[GFN1-xTB (tight binding)] Ge3SiC2 in Imm2, No. 44: volume of the conventional unit cell = 195.7 Å³, number of formula units Z = 2, volume per atom = 16.31 Å³
[OFR2] Sc6SnSi2Te3 in C2/m, No. 12: volume of the conventional unit cell = 562.6 Å³, number of formula units Z = 2
[SCAN] NaLi2LaP2 in P-3m1, No. 164: volume of the conventional unit cell (Z = 1) = 114.9 Å³
[r²SCAN+rVV10] V2SiSe5 in Cm, No. 8: volume of the conventional unit cell (96 atoms) = 2098 Å³, volume per atom = 21.85 Å³